DFT results

- calcium sulfite hemihydrate (Ca<sub>2</sub>(SO<sub>3</sub>)<sub>2</sub>·H<sub>2</sub>O): r2SCAN effective mass of holes in the a direction 4.9 mₑ, m*<sub>h</sub>,b 5.5 mₑ, hole effective mass along [001] 12 mₑ
- C1 S4 Sc8 [R-3m]: r2SCAN density of states at the Fermi energy 0.43 per eV per atom
- Ca2 Fe1 O6 Zn1 [R-3]: HSE06 theoretical spin-resolved band gap (one channel) 3.36 eV
- C<sub>11</sub>H<sub>12</sub>ClN [P2<sub>1</sub>]: r2SCAN+rVV10 shortest H–N distance 1.04 Å, shortest C–H distance 1.08 Å, NN C–C separation 1.37 Å, shortest H–Cl distance 2.13 Å
- zirconium pentatelluride [Cm]: r2SCAN+rVV10 G 14.2 GPa, Young's modulus 35.2 GPa, Poisson's ratio (μ) 0.24, crystal density 6.17 g/cc, hydrostatic bulk modulus 19.6 GPa, elastic anisotropy (universal index) 3.1 [experimental value: ZrTe5 (Cmcm): density 6.079 g/cm³ (298 K, pycnometry); ZrTe5 (orthorhombic, Cmcm): Young's modulus 110 GPa (single crystal, 298 K, approximate value, flexural, vibrating reed)]
- β-silicon nitride, Hf–Si complex (Hf<sub>Si</sub>–Si<sub>N</sub>): r2SCAN (remark: Hf_Si–Si_N(+3) may not be converged) (+3/+1) transition level above the valence band 1.00 eV
- GdYPt [Pnma]: r2SCAN G 24 GPa, Young's modulus 66 GPa
- K2 O7 Pa1 V2 [C2/m]: r2SCAN+U μ<sub>0M</sub> 0.17 T
- C<sub>14</sub>H<sub>13</sub>NO<sub>3</sub>S [P-1]: r2SCAN+rVV10 shortest H–N distance 1.04 Å, shortest C–H distance 1.08 Å, shortest C–O distance 1.24 Å, NN C–C separation 1.38 Å, shortest C–N distance 1.40 Å, shortest O–S distance 1.44 Å
- Ni1 Se7 Ta2 [C2/m]: r2SCAN with spin–orbit coupling (remark: The undoped crystal's own electrons and holes change the coefficient by 10 μV/K or more up to 10²⁰ per cm³ at 300 K, up to 10²¹ at 600 K and up to 10²¹ at 900 K, and the second set's often at heavier doping and lower temperature too. Those values, of which some even have their sign reversed, hang on the overlap, and on giving electrons and holes the same relaxation time. r2SCAN can close a real gap. HSE06 gives these bands no gap) σ/τ (undoped, best-conducting axis, 300 K) 38 ×10¹⁸ per Ω m s, σ/τ (undoped, best-conducting axis, 600 K) 42 ×10¹⁸ per Ω m s, σ/τ (undoped, best-conducting axis, 900 K) 48 ×10¹⁸ per Ω m s, intrinsic conductivity per relaxation time σ/τ at 300 K along the second most conductive axis 12 ×10¹⁸ per Ω m s, intrinsic conductivity per relaxation time σ/τ at 600 K along the second most conductive axis 11 ×10¹⁸ per Ω m s, intrinsic conductivity per relaxation time σ/τ at 900 K along the second most conductive axis 11 ×10¹⁸ per Ω m s
- Ag1 Co4 Ga5 [P4/mmm]: r2SCAN Im ε<sub>inter</sub> at ħω = 3 eV 11, Im ε<sub>inter</sub> at ħω = 5 eV 12
- YMg3Rh [P21/m]: r2SCAN (remark: metallic, and in good metals electrons carry most of the heat) ratio of bulk to shear moduli (K/G) 2.68, longitudinal acoustic velocity 4.56 km s⁻¹, transverse sound velocity 2.28 km s⁻¹, mean acoustic wave velocity 2.55 km s⁻¹, T<sub>Debye</sub> 272 K, minimum phonon thermal conductivity 0.65 W/m-K
- Ge3 Mg4 Se5 Te2 [R3m], -2% biaxial strain in the (0001) plane: HSE06 theoretical energy gap 0.85 eV
- C6H8N2O6 [P-1]: r2SCAN with spin–orbit coupling valence-band spin splitting 0.00 meV, valence-band linear Rashba/Dresselhaus spin-splitting coefficient 0.00 eV Å, SOC-induced conduction-band spin splitting 0.00 meV, conduction-band spin-splitting coefficient α 0.00 eV Å
- As1 Ge2 S2 [C2/m]: r2SCAN+rVV10 average Bader charge of Ge 0.81 e, average Bader charge of As -0.13 e, average Bader charge of S -0.75 e
- F1 H3 K1 O3 P1 [P2<sub>1</sub>/c]: r2SCAN ratio of bulk to shear moduli (K/G) 1.96, longitudinal acoustic velocity 3.54 km s⁻¹, transverse sound velocity 1.95 km s⁻¹, mean acoustic wave velocity 2.17 km s⁻¹, T<sub>Debye</sub> 280 K, minimum phonon thermal conductivity 0.78 W/m-K
- γ-yttrium disilicate [P2<sub>1</sub>/c], p-type conduction: r2SCAN with spin–orbit coupling thermoelectric power at 600 K and a carrier density of 1e+18 cm⁻³ 779 uV/K, thermoelectric power at 600 K and a carrier density of 1e+19 cm⁻³ 581 uV/K, thermoelectric power at 600 K and a carrier density of 1e+20 cm⁻³ 384 uV/K, thermoelectric power at 600 K and a carrier density of 1e+21 cm⁻³ 198 uV/K
- Co1 Pd1 Y4 [C2/c]: r2SCAN+rVV10 average DOS within approximately ±0.4 eV of the Fermi level 1.029 states/eV per atom
- Ge1 Na2 O4 Sn1 [Pmn2<sub>1</sub>]: r2SCAN shifted to the HSE06 gap long-wavelength refractive index 1.90, clamped-ion dielectric permittivity ε(∞) 3.62, 589 nm refractive index 1.98, Δn(λ → ∞) 0.149, birefringence Δn at 589 nm 0.185, Abbe value 16
- Mn5 Na4 O12 [C2/c]: r2SCAN average volume per atom 11.0 Å^3/atom
- face-centered tetragonal indium: HSE06 average DOS within approximately ±0.2 eV of the Fermi level 0.409 states/eV per atom, mean carrier speed at the Fermi energy 16.53 10⁵ m/s
- C3 Si2 [Imma], +0.8% biaxial strain in the (010) plane: r2SCAN+D3(BJ) maximum first-shell bond length around carbon 1.529 Å, out-of-plane strain normal to (010) -0.398 %
- Bi2 O6 Te1 [Ccce], on the lattice of Bi2SeO6: HSE06 theoretical minimum direct band gap 2.513 eV
- Cu2ZnSn0.625Ge0.375S4 [I-4], random alloy: r2SCAN mixing energy 2.7 meV/atom, alloy interaction parameter 0.091 eV per shared site, crystal density 4.53 g/cc, V/V<sub>Vegard</sub> − 1 0.0 %
- Mg4Zn2In5 [P2/m]: r2SCAN elastic stiffness constant C<sub>11</sub> 65.3 GPa, elastic stiffness constant C<sub>12</sub> 43.2 GPa, elastic stiffness constant C<sub>13</sub> 41.0 GPa, elastic stiffness constant C<sub>22</sub> 63.7 GPa, elastic stiffness constant C<sub>23</sub> 39.6 GPa, elastic stiffness constant C<sub>33</sub> 71.4 GPa
- Zr2Ni2Ge [P4/mbm]: r2SCAN volume-specific absorption cross-section σ<sub>abs</sub>/V of a small sphere in H₂O (400–700 nm) 11 μm²/μm³, volume-specific absorption cross-section σ<sub>abs</sub>/V of a small sphere in H₂O (700–1350 nm) 3.8 μm²/μm³
- Cu1 In1 Pr1 [P-62m]: r2SCAN CIELAB lightness L* 78, CIELAB a* (+ red, − green) -3, CIE 1976 b* coordinate 5, C*<sub>ab</sub> 6
- (100) Al2 Ni1 Pt1 Si2 surface [P-4m2], no spin: r2SCAN γ<sub>surf</sub> 1.65 J m⁻²
- Li3GaH6 [P21/c]: r2SCAN shortest Ga–H distance 1.73 Å, shortest Li–H distance 1.88 Å
- a-Si<sub>0.9</sub>Ta<sub>0.1</sub>O<sub>1.49</sub>N<sub>0.37</sub>/GaN insulator-semiconductor interface: r2SCAN with hybrid band edges (remark: a learned potential made the glass; this method failed a lab check: barrier for electrons) ΔE<sub>c</sub> (barrier for electrons) 3.332 eV
- C14H11ClN2O [P-1]: r2SCAN+rVV10 electric field gradient (EFG) V<sub>zz</sub> at oxygen nuclei 16.7 ×10²¹ V/m², EFG asymmetry parameter η at the O site 0.91, magnitude of the O quadrupole coupling constant 10.3 MHz, max. NQR freq. (O) 2.77 MHz, electric field gradient (EFG) V<sub>zz</sub> at chlorine nuclei 34.9 ×10²¹ V/m², EFG asymmetry parameter η at the Cl site 0.13
- La1 Nb3 O9 [C2/m]: r2SCAN Wulff shape elongation 1.2, flatness of the equilibrium crystal shape 1.11, dominant facet family's share of the equilibrium crystal shape (ECS) area 28 %, weighted surface energy γ̄ (Wulff shape) 0.93 J m⁻², formation energy ΔE<sub>f</sub> for a 5 nm crystallite -3.005 eV atom⁻¹, sphericity of the equilibrium crystal shape 0.90